Crystal & Space group & Functional & Result \\
\hline
Na6Al2As3P & Cm & DFT-PBEsol & shear modulus (Hill average) 13.82 GPa; Young's modulus (Hill average) 34.88 GPa; highest zone-centre vibration of the computed cell 380.1 cm⁻¹; energy of mixing from Na3AlAs2 and Na3AlP2 in the Ibam structure 0.768 meV/atom; Poisson's ratio (Hill average) 0.262; longitudinal speed of sound in a polycrystal 4.030 km/s \\
cubic NbIr2 & Fd-3m, no. 227 & PET-OMat-S (machine-learned potential) & shear modulus (Hill average) 138.0 GPa; Young's modulus (Hill average) 353.8 GPa; elastic constant C11 405.0 GPa; elastic constant C12 203.6 GPa; elastic constant C44 170.3 GPa; Poisson's ratio (Hill average) 0.282 \\
tetragonal Tl4WO5 & I4, no. 79 & DFT-PBEsol & shear modulus (Hill average) 22.91 GPa; Young's modulus (Hill average) 59.31 GPa; elastic constant C11 75.41 GPa; elastic constant C12 21.37 GPa; elastic constant C13 40.15 GPa \\
tetragonal Fe8GaP4 & I4/m, no. 87 & MACE-MPA-0 (machine-learned potential) & shear modulus (Hill average) 59.98 GPa; Young's modulus (Hill average) 156.5 GPa; elastic constant C11 193.5 GPa; elastic constant C12 90.64 GPa; elastic constant C13 104.8 GPa; elastic constant C33 215.7 GPa \\
tetragonal Ag5Al2 & I4/mmm, no. 139 & PET-OMat-S (machine-learned potential) & shear modulus (Hill average) 19.14 GPa; Young's modulus (Hill average) 53.65 GPa; elastic constant C11 95.48 GPa; elastic constant C12 86.76 GPa; elastic constant C13 89.05 GPa; elastic constant C33 93.79 GPa \\
monoclinic Al2ScPd2 & C2/m, no. 12 & PET-MAD-S 1.6 (machine-learned potential) & shear modulus (Hill average) 50.41 GPa; Young's modulus (Hill average) 129.6 GPa; Poisson's ratio (Hill average) 0.285; longitudinal speed of sound in a polycrystal 5.216 km/s; transverse speed of sound in a polycrystal 2.859 km/s; elastic Debye temperature 370.6 K \\
trigonal MgHg5SeTe5 & P3m1, no. 156 & PET-OMat-S (machine-learned potential) & shear modulus (Hill average) 14.37 GPa; Young's modulus (Hill average) 37.58 GPa; elastic constant C11 55.84 GPa; elastic constant C12 21.86 GPa; elastic constant C13 19.45 GPa; elastic constant C33 59.58 GPa \\
hexagonal YGaGe & P63/mmc, no. 194 & PET-OMAD-S (machine-learned potential) & shear modulus (Hill average) 25.57 GPa; Young's modulus (Hill average) 68.87 GPa; elastic constant C11 111.0 GPa; elastic constant C12 90.73 GPa; elastic constant C13 38.27 GPa; elastic constant C33 123.2 GPa \\
tetragonal MgAg2GeS4 & I-42m, no. 121 & PET-OMat-S (machine-learned potential) & shear modulus (Hill average) 17.79 GPa; Young's modulus (Hill average) 48.21 GPa; elastic constant C11 68.32 GPa; elastic constant C12 48.89 GPa; elastic constant C13 47.67 GPa; elastic constant C33 75.00 GPa \\
orthorhombic ZnCdHg2SeTe3 & Pmm2, no. 25 & PET-OMat-S (machine-learned potential) & shear modulus (Hill average) 15.21 GPa; Young's modulus (Hill average) 40.11 GPa; highest zone-centre vibration of the computed cell 165.0 cm⁻¹; energy of mixing from Cd2Hg2SeTe3 and Zn2Hg2SeTe3 in the Pmm2 structure 7.249 meV/atom; Poisson's ratio (Hill average) 0.319; longitudinal speed of sound in a polycrystal 2.961 km/s \\
orthorhombic MgTi2O4 & Cmcm, no. 63 & DFT (r2SCAN) & shear modulus (Hill average) 100.1 GPa; Young's modulus (Hill average) 258.9 GPa; Poisson's ratio (Hill average) 0.293; longitudinal speed of sound in a polycrystal 8.732 km/s; transverse speed of sound in a polycrystal 4.728 km/s; elastic Debye temperature 735.4 K \\
tetragonal Zr2Ga & I4/mcm, no. 140 & MACE-MPA-0 (machine-learned potential) & shear modulus (Hill average) 39.45 GPa; Young's modulus (Hill average) 103.1 GPa; elastic constant C11 133.4 GPa; elastic constant C12 96.46 GPa; elastic constant C13 60.85 GPa; elastic constant C33 113.4 GPa \\